Within DFT (r2SCAN), Ga₂MnWO₈ (0 1 0) (Cmmm) (10.0-Å-thick slab) is found to have a surface ionisation energy of 7.3 eV.
Within DFT (r2SCAN), monoclinic AgO (1 1 1) (O termination above 2 Ag, from the bulk band edges) is found to have a surface ionisation energy of 6.0 eV.
PbFCl-type NdSF (1 0 0) (a half-occupied layer of NdSF termination above NdSF, from the bulk band edges) was studied in DFT (r2SCAN) (remark: 4f levels left out), where its surface ionisation energy equals 5.7 eV.
CoPSe (0 0 1) (P2₁3) (8.3-Å-thick slab) was studied in hybrid DFT (HSE06), where its surface ionisation energy equals 5.6 eV.
Within HISS, InTaO₄ (1 0 0) (Cmmm) (13.5-Å-thick slab) is found to have a surface ionisation energy of 8.6 eV.
The (001) surface of CaFe3O5 (Cmcm) (ending in O over Fe, from the bulk band edges) was studied in r2SCAN+U, where its surface ionisation energy equals 5.5 eV.
Within hybrid DFT (HSE06), Ga₄GeS₇ (0 1 0) (Pc) (GaS termination above Ge, from the bulk band edges) is found to have a surface ionisation energy of 6.6 eV.
huntite-type YGa₃(BO₃)₄ (011̄2) (R32) (O termination above YBO (out of YGaB₂O₂) and O, from the bulk band edges) was studied in DFT (r2SCAN), where its surface ionisation energy equals 7.4 eV.
Within r2SCAN+rVV10, Ba₆As₂PN (0 1 1) (P2₁/c) (a half-occupied layer of Ba termination above Ba, from the bulk band edges) is found to have a surface ionisation energy of 2.7 eV.
A 2D form of AgCrO₃F (C2/m) (2 monolayers) was studied in HSE06+D3, where its surface ionisation energy equals 8.8 eV.
Ba₂TmCu₃O₆ (1 0 2) (P4/mmm) (a half-occupied layer of Tm termination above O, from the bulk band edges) was studied in DFT (r2SCAN) (remark: 4f levels left out), where its surface ionisation energy equals 3.8 eV.
Within TASK, the (001) surface of Fr2SnI4 (I4/mmm) (9.6 Å film) is found to have a surface ionisation energy of 4.2 eV.
Within DFT (r2SCAN), CsCaSbBr₆ (112̄0) (P312) (11.0-Å-thick slab) is found to have a surface ionisation energy of 6.7 eV.
Within hybrid DFT (HSE06), wurtz-stannite AgCd₂GaSe₄ (0 1 0) (Cd₂Se₂ termination above GaSe, from the bulk band edges) is found to have a surface ionisation energy of 6.3 eV.
Ba₃Fe₂O₅Te (0 0 1) (P4/mmm) (a half-occupied layer of Te termination above Ba, from the bulk band edges) was studied in DFT (r2SCAN), where its surface ionisation energy equals 5.7 eV.
Within r2SCAN+rVV10, the (011) surface of ZrSnF6 (P2/c) (ending in F (out of ZrF) over F, F, Zr (out of ZrF) and SnF, from the bulk band edges) is found to have a surface ionisation energy of 7.9 eV.